First-principles data

r2SCAN gives tetragonal arsenic(V) oxide (T = 600 K) a median free path (heat carriers) of 6.8 nm, a median speed (heat carriers) of 2.9 km/s and a median lifetime (heat carriers) of 2.3 ps.